Calculated properties

Q: What does r2SCAN+rVV10 give for the silver lead neptunium chloride Ag2PbNpCl8 [P-1, no. 2]?
A: The Np spin moment magnitude (with SOC) is 2.72 μ_B and the total ms (with SOC) is 2.87 μB per formula unit.

Task: estimate the HSE result for the (010) face of rubidium manganese telluride Rb2MnTe2 [Ibam, no. 72] (top layer Rb, then Te, from the bulk band edges).
Answer: VBM depth below vacuum 4.0 eV

Q: What does r²SCAN give for intermetallic SrIrGa6 [P4/mmm, no. 123]?
A: The stiffness coefficient c11 is 134 GPa, the stiffness coefficient c12 is 43.8 GPa, the stiffness coefficient c13 is 61.7 GPa, the stiffness coefficient c33 is 126 GPa, the stiffness coefficient c44 is 34.0 GPa and the stiffness coefficient c66 is 33.1 GPa.

Task: estimate the r²SCAN result for Ag2GeS3 [Imm2, no. 44] (remark: may be too low, without LO-TO splitting).
Answer: phonon cutoff frequency 441 cm-1

Task: estimate the r²SCAN result for MgPb3Se2Te2 [R3m] (-2% biaxial strain in the (10-10) plane).
Answer: calculated band gap 0.8 eV

Task: estimate the r²SCAN result for the copper cobalt manganese sulfide CuCoMn4S8 [F-43m, no. 216].
Answer: average Bader volume per Cu atom 13.3 Å³, average Bader volume per Co atom 12.7 Å³, average Bader volume per Mn atom 9.7 Å³ and average Bader volume per S atom 22.2 Å³

Task: estimate the r²SCAN result for intermetallic Ti5Nb2Mo4 [P-1, no. 2].
Answer: occupation n_3d per Ti atom 2.9, normalized first moment of the occupied Ti 3d projected density of states about EF -1.25 eV, occupation n_4d per Nb atom 4.4, normalized first moment of the occupied Nb 4d projected density of states about EF -1.90 eV, occupation n_4d per Mo atom 5.3 and normalized first moment of the occupied Mo 4d projected density of states about EF -2.13 eV

Task: estimate the r2SCAN+rVV10 result for tetragonal barium titanate (110) with an orthorhombic InGaN2(100) [wurtzite (11-20)] overlayer, coincidence cell 2.
Answer: interfacial work of separation 1.39 J m⁻², smallest cross-interface atomic separation 1.90 angstrom and interfacial dipole energy 1.37 eV

Task: estimate the r²SCAN result for La2AgAuSi2 [P-6m2].
Answer: color coordinate L* 70, a* coordinate in CIELAB color space 4, colour coordinate b* 2 and CIE 1976 a,b chroma 5

Q: What does r²SCAN give for intermetallic LuRhIn [Pnma, no. 62]?
A: The formation enthalpy is -0.8 eV/atom.

Task: estimate the r2SCAN with HSE06's shift result for amorphous Sb27Ga9Ge5Te59 (remark: a learned potential made the glass; this method failed a lab check: Tauc gap, between like materials).
Answer: calculated Tauc-plot optical bandgap 0.744 eV

Task: estimate the r²SCAN result for intermetallic RhIn3 [Cmcm, no. 63].
Answer: reflectivity at 450 nm 58 %, reflectivity at 550 nm 54 %, reflectivity at 633 nm 53 % and reflectivity at 650 nm 54 %

Task: estimate the r²SCAN result for the 193Ir Mössbauer spectrum of sodium iridium sulfide NaIr4S8 [Cm, no. 8].
Answer: average isomer shift relative to Ir metal -0.37 mm/s

Q: What does r²SCAN give for intermetallic Ca2Pd3AgSn4 [P-4m2, no. 115]?
A: The occupation n_4d per Pd atom is 9.4, the normalized first moment of the occupied Pd 4d projected density of states about EF is -3.36 eV, the occupation n_4d per Ag atom is 9.8, the normalized first moment of the occupied Ag 4d projected density of states about EF is -5.37 eV, the occupation n_5s per Sn atom is 1.5 and the normalized first moment of the occupied Sn 5s projected density of states about EF is -7.59 eV.

Q: What does GGA-PBEsol give for NbW2CN2 [Cm, no. 8]?
A: The lowest zone-center optical phonon frequency (negative if imaginary) is 179.7 cm-1, the electron-phonon coupling strength λ is 0.434 and the mean free path le of conduction electrons at 300 K is 8.192 nm.

Q: What does HSE06+BSE give for C4H8N2O4 [C2/m, no. 12] (at 4 GPa)?
A: The exciton binding energy (lowest direct state) is 2.464 eV and the lowest bright exciton energy is 3.833 eV.

Q: What does r²SCAN give for intermetallic TiMnFe [Imma, no. 74] (remark: metallic, and in good metals electrons carry most of the heat)?
A: The Pugh ratio (K/G) is 1.47, the longitudinal sound velocity is 6.05 km s⁻¹, the S-wave velocity VS is 3.61 km s⁻¹, the average sound velocity is 4.00 km s⁻¹, the Debye temp. is 500 K and the minimum lattice thermal conductivity κ_min is 1.3 W/(m·K).

Q: What does r²SCAN give for Sn_Si-C_Si in Si?
A: The pair binding energy (C_Si (q = 0) + Sn_Si (q = 0) -> (C_Si-Sn_Si) (q = 0), energy released on pairing) is 0.33 eV.

Task: estimate the r2SCAN+rVV10 result for C16H12K2O6 [P21/c].
Answer: mean atoms-in-molecules (AIM) charge on K 0.88 e, mean atoms-in-molecules (AIM) charge on H 0.05 e, mean atoms-in-molecules (AIM) charge on C 0.32 e and mean atoms-in-molecules (AIM) charge on O -1.26 e

Task: estimate the r2SCAN+U result for CoPtIrO6 [P-31c].
Answer: magnitude of CQ(O) 5.96 MHz and highest pure quadrupole resonance frequency of oxygen 1.73 MHz

Task: estimate the r²SCAN result for intermetallic MgHfZr [P4/nmm, no. 129].
Answer: electronic density of states N(EF) with SO coupling 0.88 per eV per atom and cohesive energy per atom with spin-orbit coupling (SOC) 4.44 eV/atom

Task: estimate the r²SCAN result for Al2GeSe [I-42d, no. 122].
Answer: NLO coefficient d_powder 41.2 pm/V, d_max for E(2ω) ∥ E(ω) 56.3 pm/V and Miller's ratio 0.074 pm/V

Task: estimate the r²SCAN result for Zn3Ga2Al [P63/mmc].
Answer: product of resistivity and electron mean free path along the least favourable axis 7.51 ×10⁻¹⁶ Ω m²

Q: What does r2SCAN + SOC give for the lithium magnesium arsenide LiMgAs [F-43m, no. 216]?
A: The undoped thermopower S at 900 K with relaxation time inversely proportional to the DOS is -828 μV/K.